{"compound": "monoclinic cesium lithium cadmium oxide (CsLiCd3O4)", "space_group": "Cm", "method": "r²SCAN", "theoretical density [g cm⁻³]": 6.24, "energy relative to the most stable decomposition products [meV per atom]": 33, "E_coh [eV/atom]": 3.22}
{"compound": "tetragonal Eu1 F1 S2 Sb1", "space_group": "P4/nmm", "method": "r²SCAN+rVV10", "remark": "the magnetic order is undecided", "largest atom-resolved magnetic moment [μB]": 6.55, "saturation magnetisation μ_0M_s [T]": 0.76, "unsigned degree of spin polarisation at EF [%]": 79, "energy by which FM order is favored over the best competing order [meV per magnetic atom]": 0.0}
{"compound": "rhombohedral copper iron oxide (CuFe2O3)", "space_group": "R3m", "method": "r²SCAN+U", "magnetic moment [Bohr magnetons per atom]": 0.00}
{"compound": "trigonal intermetallic TiRhAl2", "space_group": "P3m1", "system": "on the lattice of TiAgAl2", "method": "r²SCAN", "remark": "doubtful", "resistivity ρ at 300 K [uOhm cm]": 144.6}
{"compound": "W3ReSiN3", "space_group": "P-3m1", "method": "r²SCAN", "magnetic moment [Bohr magnetons per atom]": 0.00}
{"compound": "cubic ReO3", "system": "-0.75% uniaxial strain along [110]", "method": "PET-OMAD-S (machine-learned potential)", "remark": "without LO-TO splitting", "highest phonon wavenumber at q = 0 (without LO–TO splitting) [cm^-1]": 723}
{"compound": "tetragonal ruthenium aluminum silicide (Ru2AlSi)", "space_group": "P4/mmm", "system": "1 + 1 superlattice", "method": "PBEsol", "resistivity ρ at 300 K [uOhm cm]": 6.7}
{"compound": "In8P7As", "space_group": "R3", "system": "-3.6% uniaxial strain along [0001], other dimensions held", "method": "PBE+D3", "strain energy [meV per atom]": 10.98, "σ_uniaxial (tensile > 0) [GPa]": -4.140}
{"compound": "rock-salt CaSe", "space_group": "Fm-3m", "system": "at 2 GPa", "method": "LDA", "hole conductivity effective mass (directional harmonic mean) [mₑ]": 0.358}
{"compound": "B2 PdCu", "space_group": "Pm-3m", "system": "+1% uniaxial strain along [110]", "method": "MEAM (force field)", "lowest zone-centre optic mode frequency (negative when imaginary) [cm^-1]": 172.1}
{"compound": "ThNBr", "space_group": "P4/nmm", "method": "r²SCAN", "electronic part of the relative permittivity at the r²SCAN level": 5.85}
{"compound": "fluorite-type AuGa2", "system": "+2.4% uniaxial strain along [001]", "method": "PBEsol", "product of resistivity and electron mean free path in the ab plane [10⁻¹⁶ Ω m²]": 10.66, "ρ0λ along c [10⁻¹⁶ Ω m²]": 9.425, "strain energy [meV per atom]": 0.296, "σ_uniaxial (tensile > 0) [GPa]": 0.439}
{"compound": "tetragonal palladium platinum gold hydride (PdPtAuH)", "space_group": "I4mm", "method": "isotropic Eliashberg theory in PBEsol", "superconducting Tc within the isotropic approximation to Eliashberg theory [K]": 0.0}
{"compound": "tetragonal Al1 Cs1 Po2", "space_group": "I4/mcm", "method": "HSE06", "calculated minimum vertical gap between the valence and conduction bands [eV]": 2.37}
{"compound": "cubic Al1 Ba2 O6 Sb1", "space_group": "Fm-3m", "method": "r²SCAN", "magnetic moment [Bohr magnetons per atom]": 0.00}
{"compound": "cubic CmB6", "space_group": "Pm-3m", "method": "PBE", "theoretical density [g cm⁻³]": 7.44, "E_coh [eV/atom]": 6.22, "N(EF) [per eV per atom]": 0.22}